## Ac2AuP2O (C2/m)
r2SCAN results
field gradient Vzz (O): 0.33 ×10²¹ V/m²
quadrupole coupling size (O): 0.203 MHz
highest NQR line (O): 0.061 MHz

## AgLiS (Fddd, No. 70)
r2SCAN results
electrons per atom (filled shells, Ag 4d): 9.8
band centre from the valence band top (filled shells, Ag 4d): -3.56 eV
electrons per atom (filled shells, S 3p): 5.2
band centre from the valence band top (filled shells, S 3p): -2.52 eV

## AlN, interstitial nickel
DD-RSH-CAM results
emission width at 300 K (hole capture at charge +1): 0.72 eV

## KCuS (Pnma), holes
r2SCAN + SOC results
highest power factor over relaxation time (300 K): 34 ×10¹⁰ W/(m K² s)
highest power factor over relaxation time (600 K): 44 ×10¹⁰ W/(m K² s)
highest power factor over relaxation time (900 K): 50 ×10¹⁰ W/(m K² s)

## NbB(111) deposited on FeSe₂(010)
r2SCAN+rVV10 results
shortest distance across: 1.98 Å
interface dipole: -0.53 eV

## SrAsSe₂F (P4/nmm, No. 129)
r2SCAN+rVV10 shifted to the HSE06 gap results
efficiency of an ideal solar cell 0.5 μm thick by direct absorption: 15.2 %

## GaHg₂NaS₄ (I-42m, No. 121)
HSE06 results
volume: 24.6 Å³/atom

## HgLi₂GeO₄ (I-42m, No. 121)
HSE06 results
computed band gap: 2.52 eV